Computed values

Q: What does r2SCAN give for magnesium pyrovanadate (space group C2/c) (for T = 600 K)?
A: The phonon frequency below which 50% of the heat is carried is 88 1/cm and the phonon frequency below which 90% of the heat is carried is 365 1/cm.

Task: estimate the r2SCAN result for Ni3P (space group I-4) (at 300 K).
Answer: phonon frequency below which 50% of the heat is carried 64 1/cm and phonon frequency below which 90% of the heat is carried 123 1/cm

Q: What does r2SCAN give for AgZnGaF6 (space group P-31c) (for T = 300 K)?
A: The phonon frequency below which 50% of the heat is carried is 45 1/cm and the phonon frequency below which 90% of the heat is carried is 210 1/cm.

Q: What does r2SCAN give for Ti2Ni2AlSb (space group I-42d) (for T = 600 K)?
A: The phonon frequency below which 50% of the heat is carried is 70 1/cm and the phonon frequency below which 90% of the heat is carried is 177 1/cm.

Q: What does r2SCAN+U give for CaCrB3O7 (space group Cmme) (for T = 300 K)?
A: The phonon frequency below which 50% of the heat is carried is 118 1/cm and the phonon frequency below which 90% of the heat is carried is 468 1/cm.

Q: What does r2SCAN+rVV10 give for BaSrAg2P2 (space group P-3m1) (for T = 300 K)?
A: The phonon frequency below which 50% of the heat is carried is 58 1/cm and the phonon frequency below which 90% of the heat is carried is 113 1/cm.

Task: estimate the r2SCAN result for SrMnPtO6 (space group P312) (at 300 K).
Answer: phonon frequency below which 50% of the heat is carried 65 1/cm and phonon frequency below which 90% of the heat is carried 178 1/cm

Task: estimate the r2SCAN result for chalcopyrite silver thiogallate (for T = 300 K).
Answer: phonon frequency below which 50% of the heat is carried 32 1/cm and phonon frequency below which 90% of the heat is carried 117 1/cm

Task: estimate the r2SCAN result for CaScIrO6 (space group P-31c) (for T = 300 K).
Answer: phonon frequency below which 50% of the heat is carried 56 1/cm and phonon frequency below which 90% of the heat is carried 136 1/cm

Task: estimate the r2SCAN result for Bi2MgO4 (space group C2/m) (for T = 300 K).
Answer: phonon frequency below which 50% of the heat is carried 52 1/cm and phonon frequency below which 90% of the heat is carried 215 1/cm

Task: estimate the r2SCAN result for Sc3Al5O12 (space group Ia-3d) (for T = 600 K).
Answer: phonon frequency below which 50% of the heat is carried 75 1/cm and phonon frequency below which 90% of the heat is carried 347 1/cm

Task: estimate the r2SCAN result for Sr10(PO4)6S (space group P-3) (at 300 K).
Answer: phonon frequency below which 50% of the heat is carried 59 1/cm and phonon frequency below which 90% of the heat is carried 153 1/cm

Task: estimate the r2SCAN result for CaPdSeO6 (space group P312) (at 600 K).
Answer: phonon frequency below which 50% of the heat is carried 98 1/cm and phonon frequency below which 90% of the heat is carried 212 1/cm

Task: estimate the r2SCAN+U result for ZnCoP2O7 (space group P21/c) (for T = 600 K).
Answer: phonon frequency below which 50% of the heat is carried 60 1/cm and phonon frequency below which 90% of the heat is carried 247 1/cm

Q: What does r2SCAN+rVV10 give for GeAsP (space group P21) (for T = 600 K)?
A: The phonon frequency below which 50% of the heat is carried is 41 1/cm and the phonon frequency below which 90% of the heat is carried is 95 1/cm.

Q: What does r2SCAN+U give for Bi2NiO6 (space group Pnnm) (for T = 600 K)?
A: The phonon frequency below which 50% of the heat is carried is 61 1/cm and the phonon frequency below which 90% of the heat is carried is 115 1/cm.